Simulation summary

K₂SiO₂(NH₂)₂ (P2₁/c) by r²SCAN => hole mass (at 11° from [101]) 12 m_e, hole mass (along b) 17 m_e, hole mass (at 4° from [10−1]) 23 m_e
NaAg₂Be₂F₇ (R32) by r²SCAN => hole mass (in the ab plane) 18 m_e, hole mass (along c) 45 m_e
Li₂Ca₂BiSb (P6̄m2) by r²SCAN+rVV10 => hole mass (in the ab plane) 0.58 m_e, hole mass (along c) 0.087 m_e
Tl₃OF (P2₁/m) by r²SCAN+rVV10 => hole mass (at 9° from c) 0.32 m_e, hole mass (at 9° from the normal to the bc plane) 1.0 m_e, hole mass (along b) 2.6 m_e
In₂Nb₆VCl₁₈ (R3̄) by r²SCAN+U => hole mass (in the ab plane) 0.97 m_e, hole mass (along c) 0.55 m_e
CsTaTeO₆ (P312) by r²SCAN => hole mass (in the ab plane) 7.1 m_e, hole mass (along c) 2.1 m_e
Ba2(CN2)Cl2 (C2/m) by r²SCAN+rVV10 => hole mass (at 2° from a) 6.2 m_e, hole mass (along b) 7.6 m_e, hole mass (at 2° from the normal to the ab plane) 40 m_e
Cs2NaLaCl6 (C2/m) by r²SCAN+rVV10 => hole mass (along b) 2.7 m_e, hole mass (at 2° from c) 3.0 m_e, hole mass (at 2° from the normal to the bc plane) 4.0 m_e
Ca2CoVO6 (P21/m) by r²SCAN+U => hole mass (along b) 0.54 m_e, hole mass (at 3° from c) 4.1 m_e, hole mass (at 3° from the normal to the bc plane) 10 m_e
KBiSnI₆ (P312) by r²SCAN+rVV10 => hole mass (in the ab plane) 3.9 m_e, hole mass (along c) 1.4 m_e
WAs₂O₈ (C2/m) by r²SCAN+rVV10 => hole mass (along b) 2.9 m_e
KBaAsS4 (P21/m) by r²SCAN+rVV10 => hole mass (along b) 0.35 m_e, hole mass (at 2° from a) 8.0 m_e, hole mass (at 2° from the normal to the ab plane) 26 m_e
C₁₅H₁₅FN₂O₃ (P1̄) by r²SCAN+rVV10 => hole mass (along a) 3.3 m_e, hole mass (at 18° from [110]) 30 m_e
potassium nickel phosphate (R3̄) by r²SCAN+U => hole mass (in the ab plane) 3.0 m_e
Cs₂VPoSe₂ (C2/m) by r²SCAN+rVV10 => hole mass (along b) 3.8 m_e, hole mass (along c) 11 m_e
indium monofluoride (P6₃/m) by r²SCAN+rVV10 => hole mass (in the ab plane) 1.0 m_e, hole mass (along c) 0.22 m_e
ScPaSe₄ (C2/m) by r²SCAN+rVV10 => hole mass (at 10° from the normal to the ab plane) 0.42 m_e, hole mass (along b) 0.75 m_e, hole mass (at 10° from a) 3.5 m_e
C₁₈H₂₀N₄O₆ (P1̄) by r²SCAN+rVV10 => hole mass (at 14° from b) 4.1 m_e, hole mass (at 4° from [111]) 12 m_e
KSrBe₂(BO₃)₂F (P6₃/m) by r²SCAN => hole mass (in the ab plane) 2.2 m_e
RbYIn₂Cl₆ (R3) by r²SCAN+rVV10 => hole mass (in the ab plane) 3.9 m_e, hole mass (along c) 2.6 m_e
AuV₂S₄ (Imm2) by r²SCAN => hole mass (along c) 2.2 m_e, hole mass (along a) 5.8 m_e, hole mass (along b) 8.9 m_e
KPaN₂ (R3̄m) by r²SCAN => hole mass (in the ab plane) 0.85 m_e, hole mass (along c) 3.5 m_e
Ba₃AgTa₂O₉ (C2/m) by r²SCAN => hole mass (along b) 0.57 m_e, hole mass (at 18° from [10−1]) 0.63 m_e, hole mass (along [101]) 46 m_e
PbLa3VO8 (Cmcm) by r²SCAN => hole mass (along a) 2.0 m_e, hole mass (along c) 7.2 m_e, hole mass (along b) 10 m_e